DFT results

According to r²SCAN, AlAu$_{6}$S$_{2}$ (P2$_{1}$/m) has a cell volume V of 352.3 Å³, a number of atoms in the cell of 18 and a volume per atom of 19.57 Å³.
At the HSE06 level, Zn$_{2}$Pt$_{6}$N (P4/mmm) shows a cell volume V of 129.8 Å³ and a number of formula units Z of 1.
According to r2SCAN+rVV10, AlRe$_{6}$Ge (Pm-3) has a cell volume V (8 atoms) of 115.9 Å³.
According to PET-OMat-S (machine-learned potential), CdAu$_{2}$GeS$_{4}$ (Pmn2$_{1}$) has a cell volume V of 402.1 Å³ and a number of formula units Z of 2.
According to r²SCAN, In$_{3}$Ga$_{5}$N$_{6}$As$_{2}$ (P3m1) has a cell volume V of 248.2 Å³, a number of formula units Z of 1 and a volume per atom of 15.51 Å³.
According to SOGGA11-X, Hg$_{3}$S$_{2}$Se (R3m) has a cell volume V (hexagonal axes, Z = 3) of 500.0 Å³.
According to PBEsol, KYSe2 (R-3m) has a cell volume V (hexagonal axes, Z = 3) of 337.8 Å³.
According to r2SCAN+rVV10, BaBiS2F (P21/m) has a cell volume V of 249.9 Å³ and a number of atoms in the cell of 10.
According to PET-OMat-S (machine-learned potential), Bi$_{2}$CuAgLi$_{4}$ (R3m) has a cell volume V (hexagonal axes) of 449.5 Å³ and a number of atoms in the cell of 24.
According to HSE06, Al$_{2}$CuPSe$_{2}$ (I-4m2) has a cell volume V (Z = 2) of 257.0 Å³.
At the revTPSS level, Pb$_{4}$SSe$_{2}$Te (P4/mmm) shows a cell volume V of 237.7 Å³ and a number of formula units Z of 1.
At the PBEsol level, TaMo4 (R-3m) shows a cell volume V (hexagonal axes, 15 atoms) of 236.1 Å³.
At the r²SCAN level, CuSr$_{2}$S$_{3}$ (Immm) shows a cell volume V of 284.2 Å³ and a number of atoms in the cell of 12.
At the vdW-DF3-opt2 level, CuPdBa$_{2}$ (P6$_{3}$/mmc) shows a cell volume V (8 atoms) of 283.6 Å³.
At the HISS+SOC level, Al$_{3}$In$_{3}$As$_{4}$Sb$_{2}$ (Cm) shows a cell volume V of 652.5 Å³ and a number of formula units Z of 2.
At the r²SCAN level, Au4AgIn (C2/m) shows a cell volume V (12 atoms) of 216.9 Å³.
According to r²SCAN, hexagonal WC (P-6m2) has a cell volume V of 20.83 Å³ and a number of atoms in the cell of 2.
At the r²SCAN level, MoB2O6 (Pmn21) shows a cell volume V of 220.7 Å³ and a number of atoms in the cell of 18.
At the r²SCAN level, NiCrGdB$_{6}$ (Imm2) shows a cell volume V (18 atoms) of 164.7 Å³.
According to PBEsol, wurtzite ZnSe has a cell volume V (Z = 2) of 89.42 Å³.
At the r²SCAN level, SnPbCs$_{2}$ (C2/c) shows a cell volume V of 1609 Å³ and a number of formula units Z of 8.
At the r2SCAN+rVV10 level, Bi$_{3}$Sn$_{6}$Sb (R3m) shows a cell volume V (hexagonal axes) of 899.4 Å³, a number of formula units Z of 3 and a volume per atom of 29.98 Å³.
At the r²SCAN level, purple plague (Al$_{2}$Au) (Fm-3m) shows a cell volume V (Z = 4) of 217.1 Å³ and a volume per atom of 18.09 Å³.
At the PET-OMAD-S+D3(BJ) (machine-learned potential) level, Mg2Zn2CdS5 (Cm) shows a cell volume V of 418.3 Å³ and a number of formula units Z of 2.